First-principles data

| crystal | space group | case | method | remark | result |
|---|---|---|---|---|---|
| platinum disulphide (PtS₂) | No. 166 | valence-band holes | r²SCAN + SOC | The undoped crystal's own electrons and holes change the coefficient by 10 μV/K or more up to 10¹⁸ per cm³ at 900 K, and the second set's often at heavier doping and lower temperature too. Those values hang on the gap, and on giving electrons and holes the same relaxation time. r2SCAN usually makes a gap too narrow. HSE06 gives these bands a gap of 1.77 eV | Seebeck coefficient at 900 K (doping 1e+18 per cm³) 405 μV/K; Seebeck coefficient at 900 K (doping 1e+19 per cm³) 611 μV/K; Seebeck coefficient at 900 K (doping 1e+20 per cm³) 419 μV/K; Seebeck coefficient at 900 K (doping 1e+21 per cm³) 220 μV/K |
| Sr4NiPtZn2N2 | I4/mmm | - | hybrid DFT (HSE06) | - | density of states within about 0.4 eV of the Fermi level 0.565 states/eV per atom; shear modulus (Hill average) 27.92 GPa; Young's modulus (Hill average) 72.45 GPa; highest zone-centre vibration of the computed cell 798.9 cm⁻¹; energy of mixing from Sr2NiZnN and Sr2PtZnN in the P4/mmm structure -7.982 meV/atom; Poisson's ratio (Hill average) 0.297 |